Simulation summary

Mn2O3F (C2); r2SCAN+U; mean Bader charge (Mn) 1.99 e; mean Bader charge (O) -1.08 e; mean Bader charge (F) -0.75 e
petedunnite (CaZnSi2O6) (C2/c, #15), (1 1 -1) surface plane, top layer Si, then 2 O, from the bulk band edges; HSE06; surface electron affinity 1.68 eV
orthorhombic MgRuB (Cmcm, #63); r2SCAN; interband ε2 (0.5 eV) 11; interband ε2 (0.75 eV) 8.5; interband ε2 (1 eV) 9.5; interband ε2 (1.25 eV) 8.4; interband ε2 (1.5 eV) 8.6; interband ε2 (2 eV) 8.3
cubic TiRhAs (F-43m, #216); r2SCAN; elastic constant (C11) 229 GPa; elastic constant (C12) 142 GPa; elastic constant (C44) 76.9 GPa
trigonal LiBaGaF6 (P312, #149); r2SCAN; field gradient Vzz (Li) 0.00 ×10²¹ V/m²; field gradient Vzz (Ba) -9.13 ×10²¹ V/m²; field gradient's asymmetry (Ba) 0.00; quadrupole coupling size (Ba) 52.1 MHz; highest NQR line (Ba) 26.0 MHz; field gradient Vzz (Ga) -0.23 ×10²¹ V/m²
SmMoO4 (C2/c); r2SCAN+U; nearest neighbours (Mo–O) 1.85 Å; nearest neighbours (Sm–O) 2.35 Å
triclinic V2OF5 (P1, #1); HSE06; calculated least direct gap 2.95 eV
rhombohedral MgBi2Te4 (R-3m, #166), +2.4% [0001]/[1-100] shear strain; DD-r2SCANH; calculated band gap 1.24 eV
Ba3Y3ScTe8 (R-3m); r2SCAN+rVV10; mean Bader basin volume (Ba) 29.3 Å³; mean Bader basin volume (Y) 17.0 Å³; mean Bader basin volume (Sc) 12.8 Å³; mean Bader basin volume (Te) 48.1 Å³
Sb0.75Bi0.25O2 (C2/c, #15), random alloy; HSE06; calculated band gap with spin-orbit coupling 2.46 eV
β-Ga2O3 (C2/m), interstitial H next to interstitial O; PBE0; transition level above valence band (+2/+1) 1.28 eV; transition level above valence band (+1/-1) 2.95 eV
hexagonal Y3Mg3AgGa2 (P-62m, #189); r2SCAN; elastic constant (C11) 111 GPa; elastic constant (C12) 32.9 GPa; elastic constant (C13) 48.3 GPa; elastic constant (C33) 100 GPa; elastic constant (C44) 60.5 GPa
triclinic Cd(C2H6OS)2(SCN)2 (P-1, #2), electrons; HSE06 + SOC; highest power factor over relaxation time (300 K) 10 ×10¹⁰ W/(m K² s); highest power factor over relaxation time (600 K) 16 ×10¹⁰ W/(m K² s); highest power factor over relaxation time (900 K) 20 ×10¹⁰ W/(m K² s)
tetragonal CuHg2BS4 (I-4, #82), (1 0 0) surface plane, 10.9 Å thin film; HSE06; surface electron affinity 4.91 eV
tetragonal CuAl (P4/mmm, #123); r2SCAN; plasma frequency 7.41 eV; rms Fermi velocity 9.96 ×10⁵ m/s; resistivity times mean free path 9.72 ×10⁻¹⁶ Ω m²; lowest plasma frequency 6.98 eV; highest plasma frequency 8.20 eV; resistivity times mean free path along best axis 8.13 ×10⁻¹⁶ Ω m²
MgZn2TeO6 (C2/c); r2SCAN; electron mass (at 2° from [10−1]) 0.31 m_e; electron mass (along b) 0.34 m_e; electron mass (at 29° from the normal to the ab plane) 0.35 m_e
tetragonal Nb6VNi (I4/mmm, #139); r2SCAN; shear modulus 44.1 GPa; Young's modulus 122 GPa; Poisson ratio 0.38; density 8.34 g/cm³; hydrostatic bulk modulus 172 GPa; universal anisotropy index 0.09
tetragonal ScTaGa (P4/nmm, #129); r2SCAN; lattice constant a 3.930 Å; lattice constant c 7.518 Å; density 8.456 g/cm³; mean distance to the nearest neighbour 2.807 Å
tetragonal Ca2Rh4SnGe3 (P-4m2, #115); r2SCAN; permittivity at 633 nm (ε1) -8.3; permittivity at 633 nm (ε2) 14
SnGeTe3, In_Ge defect in a sheet, 1-in-6 replacement; HSE06 (remark: doubtful: the average over energy may be far from the value at the Fermi level itself, and can even change the other way); density of states within about 0.4 eV of the Fermi level 0.330 states/eV per atom
tetragonal V5RuGe2 (P-4m2, #115); MACE-MPA-0 (machine-learned potential); bulk modulus 180 GPa
orthorhombic FeAm3O6 (Cmc2_1, #36); r2SCAN+U; energy above hull 7 meV/atom; density 10.12 g/cm³; formation energy with spin-orbit coupling -2.983 eV/atom
MgNiO2 (P4/mmm); PET-OMat-S (machine-learned potential); bulk modulus 164 GPa
Nb2AlC MAX phase (P63/mmc); r2SCAN; rms displacement along one axis at 298 K (Nb) 0.053 Å; rms displacement along one axis at 298 K (Al) 0.082 Å; rms displacement along one axis at 298 K (C) 0.062 Å
CdI2-type silicon disulfide; r2SCAN + SOC; undoped Seebeck coefficient with scattering by density of states (900 K) -823 μV/K
tetragonal Ta4FeP (P4/mcc, #124), (1 1 0) surface plane, top layer 2 Ta, then Ta; r2SCAN; work function 4.13 eV
tetragonal Ba2HfO4 (I4/mmm, #139), face: (0 0 1); r2SCAN; mean surface energy of the equilibrium shape 0.85 J/m²; share of the equilibrium shape on its main form of face 44 %; flatness of the equilibrium shape 1.6; elongation of the equilibrium shape 1; sphericity of the equilibrium shape 0.86; formation energy of a 5 nm particle -3.298 eV per atom
hexagonal ZnSc3N2 (P6_3/mmc, #194); r2SCAN; calculated band gap 0.00 eV
triclinic Li2HgGeS3Se (P1, #1), P1-type order, 67% pairs of dissimilar atoms; AM05 (remark: doubtful: it includes the strain energy of another functional's geometry); energy relative to the Cm order 1.681 meV/atom
tetragonal C12A7 (I-4, #82), electrons; HSE06 + SOC; highest power factor over relaxation time (300 K) 3.0 ×10¹⁰ W/(m K² s); highest power factor over relaxation time (600 K) 8.2 ×10¹⁰ W/(m K² s); highest power factor over relaxation time (900 K) 14 ×10¹⁰ W/(m K² s)
α-iron tetraphosphide; optB86b-vdW; calculated least direct gap 0.93 eV; vs experimental value: band gap = 0.32 eV (monoclinic, 300 K, thermal gap, twice the resistivity activation energy, resistivity vs temperature)
cubic Ca2AgIn (Fm-3m, #225), (1 1 0) surface plane, 7.9 Å thin film; HSE06; density of states within about 0.2 eV of the Fermi level 0.547 states/eV per atom